DFT results

- Bi5Se5S2 (C2/m, #12): r²SCAN+rVV10 plasma frequency 2.76 eV, rms Fermi velocity 5.18 ×10⁵ m/s, resistivity times mean free path 36.7 ×10⁻¹⁶ Ω m², lowest plasma frequency 1.20 eV, highest plasma frequency 3.73 eV, resistivity times mean free path along best axis 22.4 ×10⁻¹⁶ Ω m²
- SnNbS2 (P-6m2): DFT (r2SCAN) plasma frequency 3.90 eV, rms Fermi velocity 7.10 ×10⁵ m/s, resistivity times mean free path 26.9 ×10⁻¹⁶ Ω m², lowest plasma frequency 1.95 eV, highest plasma frequency 4.57 eV, resistivity times mean free path along best axis 20.5 ×10⁻¹⁶ Ω m²
- VNi12Cu3 (P4/mmm, #123): DFT (r2SCAN) plasma frequency 3.21 eV, rms Fermi velocity 2.25 ×10⁵ m/s, resistivity times mean free path 13.2 ×10⁻¹⁶ Ω m², lowest plasma frequency 2.39 eV, highest plasma frequency 3.55 eV, resistivity times mean free path along best axis 11.5 ×10⁻¹⁶ Ω m²
- LaYPt2 (Amm2, #38): DFT (r2SCAN) plasma frequency 4.56 eV, rms Fermi velocity 5.48 ×10⁵ m/s, resistivity times mean free path 13.6 ×10⁻¹⁶ Ω m², lowest plasma frequency 3.52 eV, highest plasma frequency 5.16 eV, resistivity times mean free path along best axis 11.2 ×10⁻¹⁶ Ω m²